compound, symmetry, system, method, remark, result
chromium oxyhydroxide, Pmn21, 300 K, r²SCAN+U, -, phonon frequency at 50% of cumulative κ_lat (grain size 100 nm) 175 cm⁻¹; phonon frequency at 90% of cumulative κ_lat (grain size 100 nm) 277 cm⁻¹
NaV5Se8, Cm, -, r²SCAN, -, convex hull distance ΔE_hull 19 meV per atom; cohesive energy 4.22 eV per atom; calculated density 5.14 g/cm3
ordered Hf0.5Ti1.5N, P4mm, -, r²SCAN, -, cell volume per atom 13.0 Å³/atom
PuRuB4, Pbam, -, r²SCAN, -, Pu 6d electron count per atom (filled states) 2.4; mean energy of the filled plutonium 6d states measured from the Fermi level -4.71 eV; Pu 5f electron count per atom (filled states) 5.2; mean energy of the filled plutonium 5f states measured from the Fermi level -1.12 eV; Ru 4d electron count per atom (filled states) 6.9; mean energy of the filled ruthenium 4d states measured from the Fermi level -3.34 eV
calcium ferrite-type magnesium aluminate, -, 300 K, r²SCAN, -, v_median of heat carriers along the axis of largest κ 3.8 km/s; median relaxation time of heat-carrying phonons along the highest-κ direction 1.6 ps
Ba13Mg2, P-1, -, r²SCAN, -, total magnetic moment per atom 0.00 μB/atom
Ag2Au8Si, Imm2, -, r²SCAN, -, "ħω_p 5.01 eV; √⟨v_F²⟩ 9.16 ×10⁵ m/s; λ × ρ_0 18.6 ×10⁻¹⁶ Ω m²; smallest principal plasma frequency 3.47 eV; ω_p,max 6.20 eV; figure of merit ρλ along the optimal transport axis 12.2 ×10⁻¹⁶ Ω m²"
Ti5TaNb2, Cm, -, r²SCAN, -, enthalpy of formation 0.09 eV per atom
La5In2Si, Pbam, -, r²SCAN, -, density of electronic states at ε_F 0.79 per eV per atom
tritungsten carbide, Pnma, -, PET-OMat-S (machine-learned potential), -, cell volume per atom 13.2 Å³/atom
K2Cu2ThS4, C2/m, electrons, r²SCAN+SOC, "The undoped crystal's own electrons and holes change the coefficient by 10 μV/K or more up to 10¹⁸ per cm³ at 900 K, and the second set's often at heavier doping and lower temperature too. Those values hang on the gap, and on giving electrons and holes the same relaxation time. r2SCAN usually makes a gap too narrow. HSE06 gives these bands a gap of 1.95 eV", (PF/τ)_max (300 K) 7.6 ×10¹⁰ W/(m K² s); (PF/τ)_max (600 K) 15 ×10¹⁰ W/(m K² s); (PF/τ)_max (900 K) 20 ×10¹⁰ W/(m K² s)
sinoite (disilicon dinitride oxide), -, -1.5% strain applied along the [001] axis, PBEsol, -, "lowest ω_opt(Γ) (< 0 if imaginary) 187.9 cm⁻¹; directionally averaged lattice thermal conductivity κ_L at room temperature 77.69 W/(m K); κ_l,avg (300 K, no isotope scattering) 78.83 W/(m K)"
niobium dioxide(103), I41/amd, -, r²SCAN, -, workfunction 2.79 eV
NiCu9, Cm, -1% strain applied along the [001] axis, r²SCAN, -, DOS within ~0.2 eV of E_F 0.363 states/eV per atom; E(ε) − E(0) 0.446 meV per atom; uniaxial stress (tension positive) -1.236 GPa
CuAs2O6, P42/mnm, -, r²SCAN, -, spontaneous magnetization 0.14 T; spin polarisation P(E_F) -87 %
Sn5Ge4Si3, Cm, -, r²SCAN, -, enthalpy of formation 0.15 eV per atom
Ca3MgRh8, R3m, -, r²SCAN, -, partial DOS of Ca 3d states at E_F per eV and Ca atom 0.12; partial DOS of Rh 4d states at E_F per eV and Rh atom 1.45
YCu2Se3, C2/m, -, r²SCAN, -, theoretical energy gap 0.00 eV
HgCd2SeS2, Cmc21, "La substitutional on Hg, at the defect's most favorable μ limit", r²SCAN+rVV10 with HSE06 band edges, -, formation energy with the Fermi level at midgap 0.76 eV
vertical Cu2WS4/HfNBr heterostructure of monolayers, -, -, r²SCAN+rVV10 with HSE06 band edges, this method failed a lab check: barrier for holes, barrier height for holes going from HfNBr to Cu2WS4 -0.621 eV
YCuSnSe3, Ama2, -, SevenNet-l3i5 (machine-learned potential), -, enthalpy of formation -0.96 eV per atom
TiNi5Sb, P4/mmm, -, r²SCAN, -, density of electronic states at ε_F 0.64 per eV per atom
Ti3NiAl2N, Fd-3m, "(100) surface, ending in half a plane of Ti over Ti", r²SCAN, -, "Ti surface-atom displacement along the outward normal, referenced to the slab center -0.29 Å"
stannite copper cadmium tin sulfide, I-42m, -, HSE06, -, cell volume per atom 21.5 Å³/atom